DFT results

Compound	Symmetry	Method	Result
GaInO2	R-3m	r²SCAN	states at the Fermi level per eV per atom of its element (In 5s) 0.018; states at the Fermi level per eV per atom of its element (In 5p) 0.035; states at the Fermi level per eV per atom of its element (Ga 4s) 0.00; states at the Fermi level per eV per atom of its element (Ga 4p) 0.002; states at the Fermi level per eV per atom of its element (O 2p) 0.003
Pt4Sr3Si2	C2/m	r²SCAN	states at the Fermi level per eV per atom of its element (Sr 4d) 0.27; states at the Fermi level per eV per atom of its element (Pt 5d) 0.20; states at the Fermi level per eV per atom of its element (Si 3p) 0.41
ZrY4As5	I4/m	r²SCAN	states at the Fermi level per eV per atom of its element (Y 4d) 0.25; states at the Fermi level per eV per atom of its element (Zr 4d) 0.64; states at the Fermi level per eV per atom of its element (As 4s) 0.002; states at the Fermi level per eV per atom of its element (As 4p) 0.081
AlInAuCa	C2/m	r²SCAN	states at the Fermi level per eV per atom of its element (Ca 3d) 0.34; states at the Fermi level per eV per atom of its element (Au 5d) 0.050; states at the Fermi level per eV per atom of its element (In 5s) 0.038; states at the Fermi level per eV per atom of its element (In 5p) 0.28; states at the Fermi level per eV per atom of its element (Al 3p) 0.31
SnLaSb2	P4/mmm	r²SCAN+rVV10	states at the Fermi level per eV per atom of its element (La 5d) 0.40; states at the Fermi level per eV per atom of its element (La 4f) 0.18; states at the Fermi level per eV per atom of its element (Sn 5s) 0.088; states at the Fermi level per eV per atom of its element (Sn 5p) 0.44; states at the Fermi level per eV per atom of its element (Sb 5s) 0.042; states at the Fermi level per eV per atom of its element (Sb 5p) 0.50
ThRuGa2	P21/m	r²SCAN	states at the Fermi level per eV per atom of its element (Th 6d) 0.43; states at the Fermi level per eV per atom of its element (Th 5f) 0.17; states at the Fermi level per eV per atom of its element (Ru 4d) 0.42; states at the Fermi level per eV per atom of its element (Ga 4s) 0.053; states at the Fermi level per eV per atom of its element (Ga 4p) 0.19
Cu2RuY3	P4/mmm	r²SCAN	states at the Fermi level per eV per atom of its element (Y 4d) 0.63; states at the Fermi level per eV per atom of its element (Ru 4d) 0.33; states at the Fermi level per eV per atom of its element (Cu 3d) 0.094
Np2C3 (neptunium sesquicarbide)	I-43d	r²SCAN	states at the Fermi level per eV per atom of its element (Np 6d) 0.24; states at the Fermi level per eV per atom of its element (Np 5f) 0.60; states at the Fermi level per eV per atom of its element (C 2p) 0.12
Au6Sc5Ca	Immm	r²SCAN	states at the Fermi level per eV per atom of its element (Ca 3d) 0.40; states at the Fermi level per eV per atom of its element (Sc 3d) 0.78; states at the Fermi level per eV per atom of its element (Au 5d) 0.081
Zn2Ir4ZrHf	P4/mmm	r²SCAN	states at the Fermi level per eV per atom of its element (Hf 5d) 0.054; states at the Fermi level per eV per atom of its element (Zr 4d) 0.064; states at the Fermi level per eV per atom of its element (Ir 5d) 0.099; states at the Fermi level per eV per atom of its element (Zn 3d) 0.002
Hf2TiNiRh2Al3	Amm2	r²SCAN	states at the Fermi level per eV per atom of its element (Hf 5d) 0.44; states at the Fermi level per eV per atom of its element (Ti 3d) 0.58; states at the Fermi level per eV per atom of its element (Ni 3d) 0.28; states at the Fermi level per eV per atom of its element (Rh 4d) 0.30; states at the Fermi level per eV per atom of its element (Al 3p) 0.26
Ta5InS8	C2/m	r²SCAN	states at the Fermi level per eV per atom of its element (In 5s) 0.028; states at the Fermi level per eV per atom of its element (In 5p) 0.18; states at the Fermi level per eV per atom of its element (Ta 5d) 0.86; states at the Fermi level per eV per atom of its element (S 3p) 0.14
Sc2Ni2Ga	C2/c	r²SCAN	states at the Fermi level per eV per atom of its element (Sc 3d) 0.73; states at the Fermi level per eV per atom of its element (Ni 3d) 0.39; states at the Fermi level per eV per atom of its element (Ga 4s) 0.019; states at the Fermi level per eV per atom of its element (Ga 4p) 0.55
Ag3La2	Fdd2	r²SCAN	states at the Fermi level per eV per atom of its element (La 5d) 1.76; states at the Fermi level per eV per atom of its element (La 4f) 0.16; states at the Fermi level per eV per atom of its element (Ag 4d) 0.063
C15 W2Hf	-	r²SCAN	states at the Fermi level per eV per atom of its element (Hf 5d) 0.27; states at the Fermi level per eV per atom of its element (W 5d) 0.34
ZnAlF6	R-3	r²SCAN	states at the Fermi level per eV per atom of its element (Zn 3d) 1.70; states at the Fermi level per eV per atom of its element (Al 3p) 0.015; states at the Fermi level per eV per atom of its element (F 2p) 0.99
Ca4MgCu	F-43m	r²SCAN	states at the Fermi level per eV per atom of its element (Ca 3d) 0.78; states at the Fermi level per eV per atom of its element (Cu 3d) 0.047
Ca5Sb4	Cmce	r²SCAN+rVV10	states at the Fermi level per eV per atom of its element (Ca 3d) 0.036; states at the Fermi level per eV per atom of its element (Sb 5s) 0.007; states at the Fermi level per eV per atom of its element (Sb 5p) 0.058
Pt4MgGe2	P42/mnm	r²SCAN	states at the Fermi level per eV per atom of its element (Pt 5d) 0.40; states at the Fermi level per eV per atom of its element (Ge 4s) 0.10; states at the Fermi level per eV per atom of its element (Ge 4p) 0.49
RhScGe	Ima2	r²SCAN	states at the Fermi level per eV per atom of its element (Sc 3d) 0.50; states at the Fermi level per eV per atom of its element (Rh 4d) 0.47; states at the Fermi level per eV per atom of its element (Ge 4s) 0.022; states at the Fermi level per eV per atom of its element (Ge 4p) 0.26
Rh2YSi	Cmcm	r²SCAN	states at the Fermi level per eV per atom of its element (Y 4d) 0.38; states at the Fermi level per eV per atom of its element (Rh 4d) 0.33; states at the Fermi level per eV per atom of its element (Si 3p) 0.26
SnIr2Ge	Pmmn	r²SCAN	states at the Fermi level per eV per atom of its element (Ir 5d) 0.30; states at the Fermi level per eV per atom of its element (Sn 5s) 0.044; states at the Fermi level per eV per atom of its element (Sn 5p) 0.18; states at the Fermi level per eV per atom of its element (Ge 4s) 0.051; states at the Fermi level per eV per atom of its element (Ge 4p) 0.17
Pd3Li4	I4/mmm	r²SCAN	states at the Fermi level per eV per atom of its element (Pd 4d) 0.12
Pd3CaB	P21/m	r²SCAN	states at the Fermi level per eV per atom of its element (Ca 3d) 0.13; states at the Fermi level per eV per atom of its element (Pd 4d) 0.13; states at the Fermi level per eV per atom of its element (B 2p) 0.33